First-principles data

| crystal | space group | case | functional | remark | result |
|---|---|---|---|---|---|
| Sr2AuAs | Fm-3m | - | HSE06+SOC | - | undoped conductivity over relaxation time (600 K) 0.019 ×10¹⁸ per Ω m s; undoped conductivity over relaxation time (900 K) 0.36 ×10¹⁸ per Ω m s |
| BI3 | P63/m | at 8 GPa | rev-vdW-DF2 | - | elastic constant C33 76.71 GPa; elastic constant C44 17.43 GPa; Poisson's ratio (Hill average) 0.278 |
| KNbSe2 | Cm | - | HSE06 | - | calculated least direct gap 1.45 eV |
| Sr2Zn2O2TeS | P3m1 | - | r²SCAN | - | shear modulus 29.6 GPa; Young's modulus 76.0 GPa; Poisson ratio 0.29; density 4.85 g/cm³; hydrostatic bulk modulus 58.3 GPa; universal anisotropy index 0.12 |
| CoIrP₂Sr | No. 119 | - | r²SCAN | - | nearest neighbours (Co–P) 2.29 Å; nearest neighbours (Ir–P) 2.29 Å; nearest neighbours (Sr–P) 3.21 Å |
| As₃GaHf₂ | No. 115 | - | r²SCAN | - | quadrupole coupling size (Ga) 48.8 MHz; highest NQR line (Ga) 24.4 MHz |
| AlBaLaSe₄ | No. 11 | - | r²SCAN+rVV10 | - | electrons per atom (filled shells, Ba 5p) 6.0; band centre from the valence band top (filled shells, Ba 5p) -12.92 eV; electrons per atom (filled shells, La 5d) 1.7; electrons per atom (filled shells, La 4f) 0.2; band centre from the valence band top (filled shells, La 4f) -1.47 eV; electrons per atom (filled shells, Al 3p) 1.8 |
| C₆HN₂OS₄ | No. 43 | - | r²SCAN+rVV10 | - | resistivity times mean free path along worst axis 331 ×10⁻¹⁶ Ω m²; spin polarisation of current 100 % |
| Ba2Sc2P2O | I4/mmm | - | r²SCAN+rVV10 | - | magnetisation 0.045 T; spin polarisation at Fermi level -10 % |
| CNb₄P₂ | No. 189 | - | r²SCAN | - | interband ε2 (3 eV) 18; interband ε2 (5 eV) 11 |
| CoIn₄Mg | No. 51 | - | r²SCAN | - | field gradient Vzz (Mg) -1.46 ×10²¹ V/m²; field gradient's asymmetry (Mg) 0.57; quadrupole coupling size (Mg) 7.04 MHz; highest NQR line (Mg) 2.00 MHz; field gradient Vzz (Co) -0.58 ×10²¹ V/m²; field gradient's asymmetry (Co) 0.45 |
| Cmcm Sr2Ta2O7(010) on C2/m As2Te3(001) | - | - | r²SCAN+rVV10 with HSE06 band edges | - | valence offset (film less substrate) -2.04 eV; conduction offset (film less substrate) 1.65 eV |
| vanadium disulfate | No. 12 | - | r²SCAN+U+rVV10 | - | Curie Weiss temperature -0.18 K |
| V4SiSb2 | I4/mcm | - | r²SCAN | - | nearest neighbours (Si–Si) 2.36 Å; nearest neighbours (V–Si) 2.51 Å; nearest neighbours (V–Sb) 2.71 Å |
| Ge₄Li₃Ni₈Zn | No. 139 | - | r²SCAN | without LO-TO splitting | highest zone-center phonon frequency 515 cm-1 |
| discandium trisulfide | No. 12 | - | GAM | - | lowest optical phonon at the zone centre (negative if imaginary) 68.94 cm⁻¹ |